Cu2ZnSiS3Te (Cm) (Cm order with 50% unlike pairs) was studied in GGA-PBEsol, where its calculated band-gap energy equals 0.77 eV. Gd3Bi2O8 (#8) was studied in r²SCAN, where its energy above the hull (EAH) equals 98 meV atom⁻¹, its crystal binding energy relative to isolated atoms equals 5.62 eV/atom, its crystallographic density Dx equals 8.34 g/cm³ and its formation energy per atom including spin-orbit coupling equals -2.523 eV/atom.